CsK2RhO4 (space group I-42m, #121) by r2SCAN -> size of the O NMR quadrupolar coupling CQ 8.90 MHz, highest NQR transition frequency for O 2.66 MHz
W4Mn3 (space group P6/mmm) by r2SCAN -> magnetic moment 0.00 μB/atom